Calculated properties

Crystal, Space group, Case, Method, Result
Sc₂C (scandium carbide), P6₃/mmc, -, r²SCAN, d(log moment)/d(log volume) 4.53; bulk modulus 70.9 GPa
V3CoNi2, P4/mmm, -, r²SCAN, hyperbolic window width 0.00 eV; average interband ε₂ between 800 and 2500 nm 47
Sr₄Zn₃Si₅ (strontium zinc silicide), P6₃/mmc, -, r²SCAN, G 48 GPa; modulus of elasticity 113 GPa
Li₉WN₅ (lithium tungsten nitride), I4̄, -, r²SCAN, magnetization M 0.00 Bohr magnetons per atom
V3B4, Immm, +1.5% shear strain between [001] and [010], PET-MAD-S 1.6 (machine-learned potential), E_strained − E_unstrained 1.290 meV atom⁻¹; shear stress σs 3.355 GPa
Ca₃Al₃N₅ (calcium aluminum nitride), P1̄, -, r²SCAN, αe 1.46; electron polaron binding energy 87 meV; polaron effective mass m*p (electron) 0.51 m_e; Frohlich coupling strength for holes 3.46; h⁺ polaron binding energy 215 meV
CsNaBa2Hg2Te2Se2F2, C2/m, (010) surface, r²SCAN, surface energy 0.17 J/m2
CSe, Pnma, -, HSE06+D3, lowest zone-center optical phonon frequency (negative if imaginary) -25.82 1/cm